NaAg2RhF6 (R-3) was studied in DFT-r2SCAN, where its field gradient Vzz (Rh) equals -1.60 ×10²¹ V/m², its field gradient's asymmetry (Rh) equals 0.00, its field gradient Vzz (F) equals 12.6 ×10²¹ V/m² and its field gradient's asymmetry (F) equals 0.20. Within DFT-r2SCAN, Lu3Cu4Si4 (Immm) is found to have a field gradient Vzz (Cu) of -2.05 ×10²¹ V/m², a field gradient's asymmetry (Cu) of 0.56, a quadrupole coupling size (Cu) of 10.9 MHz and a highest NQR line (Cu) of 5.72 MHz. Within DFT-r2SCAN, Ti5Mn4Rh (P4/mmm, #123) is found to have a field gradient Vzz (Rh) of -2.69 ×10²¹ V/m² and a field gradient's asymmetry (Rh) of 0.00. Na4CeO4 (C2/m, #12) was studied in DFT-r2SCAN, where its field gradient Vzz (Ce) equals 15.3 ×10²¹ V/m² and its field gradient's asymmetry (Ce) equals 0.18. Y5AlS4 (I4/m, #87) was studied in DFT-r2SCAN, where its field gradient Vzz (Al) equals 0.66 ×10²¹ V/m², its field gradient's asymmetry (Al) equals 0.00, its quadrupole coupling size (Al) equals 2.34 MHz, its highest NQR line (Al) equals 0.703 MHz, its field gradient Vzz (S) equals -0.79 ×10²¹ V/m² and its field gradient's asymmetry (S) equals 0.82. BaYAg2 (P4/mmm) was studied in DFT-r2SCAN, where its field gradient Vzz (Ag) equals -1.64 ×10²¹ V/m² and its field gradient's asymmetry (Ag) equals 0.00. Cs2CaH2F2 (I4/mmm, #139) was studied in DFT-r2SCAN, where its field gradient Vzz (F) equals 1.13 ×10²¹ V/m² and its field gradient's asymmetry (F) equals 0.17. Within r2SCAN+rVV10, LaRhBr (R-3m, #166) is found to have a field gradient Vzz (La) of -4.92 ×10²¹ V/m², a field gradient's asymmetry (La) of 0.00, a quadrupole coupling size (La) of 24.5 MHz, a highest NQR line (La) of 5.25 MHz and a field gradient's asymmetry (Rh) of 0.00. Within DFT-r2SCAN, LiAlSi4O10 (P2/c) is found to have a field gradient Vzz (Li) of 0.00 ×10²¹ V/m², a field gradient Vzz (Al) of -1.00 ×10²¹ V/m², a field gradient's asymmetry (Al) of 0.47, a quadrupole coupling size (Al) of 3.56 MHz and a highest NQR line (Al) of 1.03 MHz. Within DFT-r2SCAN, NbRh6Sn (P4/mmm, #123) is found to have a field gradient Vzz (Nb) of -0.18 ×10²¹ V/m², a field gradient's asymmetry (Nb) of 0.00, a quadrupole coupling size (Nb) of 1.37 MHz, a highest NQR line (Nb) of 0.228 MHz, a field gradient Vzz (Sn) of 2.42 ×10²¹ V/m² and a field gradient's asymmetry (Sn) of 0.00. NaFeN (P21/c, #14) was studied in DFT-r2SCAN, where its field gradient Vzz (N) equals -1.47 ×10²¹ V/m², its field gradient's asymmetry (N) equals 0.55, its quadrupole coupling size (N) equals 0.728 MHz and its highest NQR line (N) equals 0.646 MHz. VCrP4 (Cm, #8) was studied in DFT-r2SCAN, where its field gradient Vzz (V) equals 2.87 ×10²¹ V/m², its field gradient's asymmetry (V) equals 0.13, its quadrupole coupling size (V) equals 3.61 MHz, its highest NQR line (V) equals 0.773 MHz, its field gradient Vzz (Cr) equals 5.13 ×10²¹ V/m² and its field gradient's asymmetry (Cr) equals 0.20. Ba2Rh4Si5 (Cmcm, #63) was studied in DFT-r2SCAN, where its field gradient Vzz (Ba) equals 17.2 ×10²¹ V/m², its field gradient's asymmetry (Ba) equals 0.17, its quadrupole coupling size (Ba) equals 98.4 MHz and its highest NQR line (Ba) equals 49.4 MHz. Fe6Co (R-3, #148) was studied in DFT-r2SCAN, where its field gradient Vzz (Fe) equals -1.01 ×10²¹ V/m², its field gradient's asymmetry (Fe) equals 0.51, its field gradient Vzz (Co) equals 2.21 ×10²¹ V/m², its field gradient's asymmetry (Co) equals 0.00, its quadrupole coupling size (Co) equals 22.4 MHz and its highest NQR line (Co) equals 4.80 MHz. Rb2USe2Br2 (I4/mmm) was studied in r2SCAN+rVV10, where its field gradient Vzz (Rb) equals -1.87 ×10²¹ V/m², its field gradient's asymmetry (Rb) equals 0.04, its quadrupole coupling size (Rb) equals 6.02 MHz, its highest NQR line (Rb) equals 3.01 MHz, its field gradient Vzz (Se) equals 1.57 ×10²¹ V/m² and its field gradient's asymmetry (Se) equals 0.81. Within DFT-r2SCAN, WCo2Ni (P4/mmm, #123) is found to have a field gradient Vzz (W) of 4.63 ×10²¹ V/m², a field gradient's asymmetry (W) of 0.00, a field gradient Vzz (Co) of -0.87 ×10²¹ V/m², a field gradient's asymmetry (Co) of 0.13, a quadrupole coupling size (Co) of 8.80 MHz and a highest NQR line (Co) of 1.88 MHz.